Calculated properties

Crystal; Space group; Case; Theory; Result
Co4MnPd4; I4/mmm, no. 139; -; WC; "density of states within about 0.2 eV of the Fermi level 0.958 states/eV per atom; spin polarisation near the Fermi level -55.25 %; largest spin moment on one atom 3.510 μB"
AlCu2Ti; P4/mmm, no. 123; -; HSE12; "density of states within about 0.2 eV of the Fermi level 0.350 states/eV per atom; spin polarisation near the Fermi level 3.25 %; largest spin moment on one atom 0.880 μB"
CoIr2W; Amm2, no. 38; -; rVV10+SOC; "density of states within about 0.2 eV of the Fermi level 0.682 states/eV per atom; largest spin moment on one atom 0.642 μB; largest orbital moment on one atom, in size 0.036 μB"
GaInNb2Pd4; Pmmm, no. 47; +4.5% shear strain between [001] and [100]; r2SCAN; "density of states within about 0.2 eV of the Fermi level 0.614 states/eV per atom; energy relative to the unstrained cell 9.254 meV/atom; shear stress 4.081 GPa"